Computed values

- NiSi2 on top of Si(001), with interfacial In: DFT (r2SCAN) interfacial energy γ 0.70 J/m²
- Rb3ScF6 (Fm-3m): DFT (r2SCAN) atomic volume 20 Å³/atom
- Na3CoF6 (P21/c): r2SCAN+U effective hole mass along a direction tilted 8° from the c axis 21 m₀, hole effective mass along the b axis 41 m₀
- Zn2Fe3RhO8 (R-3m, #166), (01-12) facet, terminated by half a plane of Zn, with 2 O beneath, from the bulk band edges: r2SCAN+U E_vac − E_VBM 5.3 eV
- Cs2AcNpSe4 (P2/m, #10): r2SCAN+rVV10 magnitude of the spin contribution to the neptunium magnetic moment in the presence of SOC 3.64 Bohr magnetons, net spin magnetic moment including spin–orbit interaction 3.88 μB per formula unit
- Sr2CuTeO6 (I4/m, #87): r2SCAN+U+rVV10 magnetization M 0.0 Bohr magnetons per atom
- LaAgOSe (P4/nmm, #129), at 300 kelvin: DFT (r2SCAN) phonon frequency at 50% of cumulative κ_lat (grain size 100 nm) 126 cm^-1, phonon frequency at 90% of cumulative κ_lat (grain size 100 nm) 379 cm^-1
- ErFe2Si2 (I4/mmm, #139), (101) facet, terminated by half a plane of Er, with Fe beneath: DFT (r2SCAN) vertical relaxation of surface erbium (negative towards the centre of the slab) -0.28 Å